DFT results

formula	symmetry	functional	result
Ca-Mg-Ga compound Ca3Mg2Ga4	C2/m	r2SCAN meta-GGA	imaginary dielectric function ε_2 (interband only) at 3 eV 9.5; imaginary dielectric function ε_2 (interband only) at 5 eV 4.5
Y-Mg-Rh compound Y3Mg4Rh4	Immm	r2SCAN meta-GGA	imaginary dielectric function ε_2 (interband only) at 0.5 eV 82; imaginary dielectric function ε_2 (interband only) at 0.75 eV 55; imaginary dielectric function ε_2 (interband only) at 1 eV 42; imaginary dielectric function ε_2 (interband only) at 1.25 eV 31; imaginary dielectric function ε_2 (interband only) at 1.5 eV 28; imaginary dielectric function ε_2 (interband only) at 2 eV 22
LaGe (lanthanum germanide)	Cmcm	r2SCAN meta-GGA	imaginary dielectric function ε_2 (interband only) at 0.5 eV 28; imaginary dielectric function ε_2 (interband only) at 0.75 eV 24; imaginary dielectric function ε_2 (interband only) at 1 eV 20; imaginary dielectric function ε_2 (interband only) at 1.25 eV 17; imaginary dielectric function ε_2 (interband only) at 1.5 eV 17; imaginary dielectric function ε_2 (interband only) at 2 eV 16
inverse perovskite Sm3InN	-	r2SCAN meta-GGA	imaginary dielectric function ε_2 (interband only) at 0.5 eV 0.03; imaginary dielectric function ε_2 (interband only) at 0.75 eV 0.02; imaginary dielectric function ε_2 (interband only) at 1 eV 3.3; imaginary dielectric function ε_2 (interband only) at 1.25 eV 15; imaginary dielectric function ε_2 (interband only) at 1.5 eV 18; imaginary dielectric function ε_2 (interband only) at 2 eV 34
MgSc6Te8 (magnesium scandium telluride)	Fm-3m	r2SCAN+rVV10	imaginary dielectric function ε_2 (interband only) at 3 eV 7.5; imaginary dielectric function ε_2 (interband only) at 5 eV 7.4
Y-Co-Ag compound Y2Co2Ag	P4/mbm	r2SCAN meta-GGA	imaginary dielectric function ε_2 (interband only) at 3 eV 12; imaginary dielectric function ε_2 (interband only) at 5 eV 4.3
Hf2NbVGe2 (hafnium niobium vanadium germanide)	Immm	r2SCAN meta-GGA	imaginary dielectric function ε_2 (interband only) at 0.5 eV 40; imaginary dielectric function ε_2 (interband only) at 0.75 eV 35; imaginary dielectric function ε_2 (interband only) at 1 eV 33; imaginary dielectric function ε_2 (interband only) at 1.25 eV 30; imaginary dielectric function ε_2 (interband only) at 1.5 eV 28; imaginary dielectric function ε_2 (interband only) at 2 eV 21
Ni2TaIn	P4/mmm	r2SCAN meta-GGA	imaginary dielectric function ε_2 (interband only) at 3 eV 20; imaginary dielectric function ε_2 (interband only) at 5 eV 12
Ra2CeIrO6 (radium cerium iridium oxide)	Fm-3m	r2SCAN meta-GGA	imaginary dielectric function ε_2 (interband only) at 0.5 eV 0.28; imaginary dielectric function ε_2 (interband only) at 0.75 eV 0.04; imaginary dielectric function ε_2 (interband only) at 1 eV 0.06; imaginary dielectric function ε_2 (interband only) at 1.25 eV 2.0; imaginary dielectric function ε_2 (interband only) at 1.5 eV 5.2; imaginary dielectric function ε_2 (interband only) at 2 eV 2.7
CsTe2O6	Fd-3m	r2SCAN meta-GGA	imaginary dielectric function ε_2 (interband only) at 3 eV 0.17; imaginary dielectric function ε_2 (interband only) at 5 eV 1.8
Ca-Sc-Pt-Zn compound CaScPt2Zn2	P-3m1	r2SCAN meta-GGA	imaginary dielectric function ε_2 (interband only) at 3 eV 13; imaginary dielectric function ε_2 (interband only) at 5 eV 5.5
YPdBC	P4/nmm	r2SCAN meta-GGA	imaginary dielectric function ε_2 (interband only) at 0.5 eV 6.7; imaginary dielectric function ε_2 (interband only) at 0.75 eV 7.5; imaginary dielectric function ε_2 (interband only) at 1 eV 9.8; imaginary dielectric function ε_2 (interband only) at 1.25 eV 13; imaginary dielectric function ε_2 (interband only) at 1.5 eV 12; imaginary dielectric function ε_2 (interband only) at 2 eV 14